DFT results

crystal  space group  functional  result
KO4Br  I41/a  SevenNet-l3i5 (machine-learned potential)  unit cell volume (Z = 4) 422.9 Å³
Fe2CoB2  P4/mbm  r2SCAN  unit cell volume (Z = 2) 86.40 Å³
Ti$_3$Pt$_2$Si (titanium platinum silicide)  P4/mmm  r2SCAN  cell volume V (Z = 1) 89.50 Å³
La$_{47}$Ni$_{15}$CuC (lanthanum nickel copper carbide)  Cm  r2SCAN  volume of the conventional unit cell 3814 Å³; number of formula units Z 2
Na$_2$Mn$_3$BiO$_8$ (sodium manganese bismuth oxide)  R$\bar{3}$m  PBE+U  unit cell volume (hexagonal axes) 545.6 Å³; number of atoms in the cell 42; volume per atom 12.99 Å³
La-Y-Ga-In compound LaYGa$_2$In$_2$  P$\bar{3}$m1  PBEsol  unit cell volume 140.9 Å³; number of formula units Z 1; volume per atom 23.48 Å³
NaAlSe$_2$O$_8$  C2/m  rMS-RPBEl  cell volume 339.2 Å³; number of formula units Z 2
Au-Cu-Sn compound Au$_3$CuSn$_3$  R$\bar{3}$  PET-OMat-S (machine-learned potential)  volume of the unit cell (hexagonal axes) 964.1 Å³; number of formula units Z 6
Si2GeO6  C222  rigid-ion Morse (force field)  unit cell volume (18 atoms) 268.0 Å³
Ti-Ga compound TiGa  Amm2  r2SCAN  cell volume V (Z = 6) 187.0 Å³
chromium niobate  I$\bar{4}$m2  PBEsol  volume of the unit cell (12 atoms) 141.9 Å³
FeNiSi  Pnma  PBEsol  conventional cell volume 125.6 Å³; number of atoms in the cell 12
BiSb$_5$Te$_9$  Cm  SevenNet-l3i5+D3(BJ) (machine-learned potential)  volume of the unit cell 952.7 Å³; number of formula units Z 2
HfNi2Si2  I4/mmm  PBE  cell volume V 136.4 Å³; number of atoms in the cell 10
Co-Pt-Cu compound CoPtCu  Pmmn  r2SCAN  unit cell volume (6 atoms) 76.50 Å³
alpha-beryllium chloride  -  MACE-MPA-0+D3(BJ) (machine-learned potential)  volume of the unit cell 271.1 Å³; number of formula units Z 4; volume per atom 22.59 Å³
In$_3$Al$_2$AsSb$_4$  R3m  PBEsol  cell volume V (hexagonal axes) 932.0 Å³; number of formula units Z 3
bcc vanadium  -  WC  volume of the conventional unit cell (2 atoms) 26.21 Å³
Ba2OI2  Ibam  PBE  unit-cell volume (20 atoms) 756.6 Å³; volume per atom 37.83 Å³
Y-Cu-Al-In compound Y$_3$Cu$_3$Al$_2$In  Amm2  PBEsol  cell volume V 344.3 Å³; number of formula units Z 2
Ca-Ir-Ga compound CaIrGa$_6$  P4/mmm  r2SCAN  volume of the conventional unit cell 149.4 Å³; number of formula units Z 1; volume per atom 18.68 Å³
xenon  Im$\bar{3}$m  rVV10  volume of the unit cell 111.1 Å³; number of atoms in the cell 2
rutile (titania)  -  PBE0  conventional cell volume (Z = 2) 61.74 Å³
K2PdSe10  Pbam  r2SCAN-L  conventional cell volume 1568 Å³; number of formula units Z 4